Computed values

Within r²SCAN, γ-Nb4N3 (No. 139) is found to have a resistivity × MFP, worst axis of 14.6 ×10⁻¹⁶ Ω m².
Within r2SCAN+rVV10, Ba4SeS3 (No. 10) (300 K) is found to have a median heat-carrier MFP of 34 nm, a v_median of heat-carrying phonons of 2.1 km s⁻¹ and a median τ of heat-carrying phonons of 15 ps.
Within r2SCAN with HSE06 band edges, Ba on Mg's site in BaMgO2 (Cmcm) is found to have a (0/1+) charge transition level above the VBM of 1.24 eV and a (0/1+) charge transition level below the CBM of 3.45 eV.
Within r2SCAN+rVV10 shifted to the HSE06 gap, In4Bi2S9 (No. 11) is found to have a static refractive index n(0) of 2.85, an ε∞ of 8.10, a refractive index at a wavelength of 589 nm of 3.14, a birefringence Δn at long wavelengths of 0.091, a refractive-index anisotropy at 589 nm of 0.107 and an optical absorption edge at 1 μm⁻¹ (direct transitions only) of 2.69 eV.
The Li_Zn defect in copper zinc silicon sulfide (Cu2ZnSiS4) (No. 31) (defect formation energy minimized over growth conditions) was studied in r2SCAN with HSE06 band edges, where its E_form (EF at midgap) equals -0.44 eV.
TlRb2NaCl6 (No. 148) was studied in GGA-PBEsol, where its effective mass of electrons equals 0.58 m_e.
Within r2SCAN+U, Cr10Fe5Li3O24 (No. 8) is found to have a formation energy from the elements of -2.19 eV atom⁻¹.
Y3MgRh2 (P4/mmm) was studied in r²SCAN, where its density of states at the Fermi level equals 0.56 per eV per atom.
AlBiF6 (No. 148) was studied in r²SCAN, where its density-of-states mass of conduction electrons equals 1.0 m_e, its effective density of states for electrons at room temperature equals 2.6e+19 cm^-3, its energy distance from the lowest conduction band to the next equals 1.13 eV, its mh* equals 8.3 m_e, its hole DOS mass mdh equals 10 m_e and its NV (300 K) equals 8.2e+20 cm^-3.
indium monosulfide (InS) (No. 194) (carriers: holes) was studied in PBEsol, with the gap widened to HSE06's, where its high-frequency dielectric constant with the band gap corrected to the HSE06 value equals 5.6 and its static dielectric constant with the band gap corrected to the HSE06 value equals 8.2.
AgAuO2 (Cmcm) was studied in AM05, where its density of electronic states g(E) within roughly 0.2 eV on either side of the Fermi level equals 0.062 states/eV per atom.
Rh2Ca2As (No. 15) was studied in r²SCAN, where its absorptive part of the interband relative permittivity at 3 eV equals 11 and its absorptive part of the interband relative permittivity at 5 eV equals 5.3.
Within r²SCAN, BaFeN3 (Cmcm) is found to have an energy above the convex hull of 0.0 meV atom⁻¹, an atomization energy per atom of 4.75 eV atom⁻¹ and a crystal density of 5.15 g/cm³.
Within r2SCAN+rVV10, NpNaBr5 (No. 15) is found to have an effective mass of electrons of 16.00 m_e.
Within r²SCAN, Sn2GeSeTe2 (No. 156) ((0001) in-plane biaxial strain of -3%) is found to have a cell length a of 4.169 angstrom, a c-axis length of 23.27 angstrom, a crystal density of 6.108 g/cm³, an average nearest-neighbor distance of 2.862 angstrom, a shortest bond length from Ge to its first coordination sphere of 2.814 angstrom and a maximum distance from Ge to its first-shell neighbors of 3.246 angstrom.
LaNiAs (I41md) was studied in SevenNet-0 (machine-learned potential), where its Hill shear modulus equals 29.68 GPa, its VRH-averaged elastic modulus E equals 80.86 GPa, its stiffness matrix element C11 equals 133.3 GPa, its stiffness matrix element C12 equals 68.27 GPa, its stiffness matrix element C13 equals 83.49 GPa and its stiffness matrix element C33 equals 150.4 GPa.